Calculated properties

compound  symmetry  case  theory  result  experiment
filled skutterudite SrPt₄Ge₁₂  -  -  DFT (r2SCAN)  ε_2^inter(3 eV) 18; ε_2^inter(5 eV) 8.1  -
LiScVCl6  P-31c  -  r2SCAN+U  magnetization M 0.33 μ_B/atom  -
bismuth selenide bromide  No. 186  +1.5% biaxial strain in the (0001) plane  RS-DDH+SOC  theoretical band gap 1.17 eV  unstrained BiSeBr (Pnma): optical gap 1.54 eV (light polarised E perpendicular to c)
Sc₄C₂SbAs  No. 187  +1% biaxial strain in the (11-20) plane  WC  mean density of states in a window of roughly ±0.2 eV centred on E_F 0.306 states/eV per atom  -